Simulation summary

## Ge2IrSc3Zn3 (P-62m)
PBEsol + spin-orbit coupling results
plasma energy: 3.0 eV
root mean square Fermi speed: 0.34 ×10⁶ m/s
states of both spins at Fermi level: 0.52 per eV per atom
electron phonon coupling lambda: 0.40
transport electron phonon coupling: 0.40
phonon energy below which half of the transport coupling lies: 16 meV

## B3V (C2/m)
r2SCAN results
plasma energy: 3.1 eV
root mean square Fermi speed: 0.38 ×10⁶ m/s
states of both spins at Fermi level: 0.19 per eV per atom
electron phonon coupling lambda: 0.21
transport electron phonon coupling: 0.22
phonon energy below which half of the transport coupling lies: 54 meV